a film of Cs<sub>2</sub>PtC<sub>2</sub>(10-10) [P-3m1] on silicon(111) [Fd-3m], coincidence cell 4 was studied in r2SCAN+rVV10, where its minimum interfacial distance equals 3.69 angstrom. cubic Ca<sub>6</sub>SnO<sub>8</sub> [Fm-3m, cubic] was studied in r2SCAN, where its B<sub>0</sub> equals 108 GPa. Within r2SCAN+rVV10, Pnma YScO3(001) on Fm-3m Al(110) (remark: an idealized interface; this method failed its lab check) is found to have an inverse areal capacitance of the interface with ions free to relax of 0.6 m²/F and an extra SiO₂-equivalent thickness with electronic and lattice screening of 0.2 angstrom. tetragonal Y<sub>2</sub>ScZn<sub>2</sub> [P4/mbm, tetragonal] was studied in r2SCAN, where its zz component of the Zn electric-field-gradient tensor in its principal axis system equals 5.93 ×10²¹ V/m², its zinc electric field gradient (EFG) asymmetry parameter equals 0.22, its magnitude of e²qQ/h at the Zn site equals 17.5 MHz and its highest pure quadrupole resonance frequency of zinc equals 5.20 MHz.